Computed values

Crystal; Symmetry; Method; Result
Nb2Pd; I4/mcm; optPBE-vdW; "unit cell volume (12 atoms) 212.6 Å³; volume per atom 17.72 Å³"
zinc-blende BeSe; -; PET-MAD-S 1.6+D3(BJ) (machine-learned potential); "unit cell volume 135.3 Å³; number of formula units Z 4; volume per atom 16.91 Å³"
Cs2Hg3S4; Ibam; HSE06; unit cell volume (36 atoms) 1102 Å³
AuPd2Y2; P4/mbm; PBEsol; "unit cell volume 204.1 Å³; number of formula units Z 2; volume per atom 20.41 Å³"
IrNiW2; Pmm2; BEEF-vdW; unit cell volume (Z = 1) 57.92 Å³
Al4Co4NbTi2W; Cm; vdW-DF2; unit cell volume (Z = 2) 346.8 Å³
Ti8Nb2CrSb5; I422; r2SCAN; unit cell volume (32 atoms) 587.2 Å³
O5PTa; P4/nmm; MACE-MPA-0 (machine-learned potential); unit cell volume (14 atoms) 171.5 Å³
F6GaTi; R-3; OFR2; "unit cell volume (hexagonal axes, 24 atoms) 291.0 Å³; volume per atom 12.13 Å³"
GeSi5Sn2; P3m1; PBEsol; "unit cell volume 378.1 Å³; number of formula units Z 2"
B2KNaO4; R32; r2SCAN; "unit cell volume (hexagonal axes) 910.8 Å³; number of formula units Z 9"
Hg3S4Sn; I-42m; r2SCAN; "unit cell volume 444.7 Å³; number of atoms in the cell 16"